tetragonal Mg2 Pt5 Si2 Zn1 (P4/mbm, tetragonal) by r²SCAN -> lightness in the CIE L*a*b* color space 80, CIE a* -2, CIELAB b* (+ yellow, − blue) 3, metric chroma C*$_{ab}$ 4
Sr2PdAl2 (C2/c) by r²SCAN -> lightness in the CIE L*a*b* color space 80, CIE a* -3, CIELAB b* (+ yellow, − blue) 8, metric chroma C*$_{ab}$ 8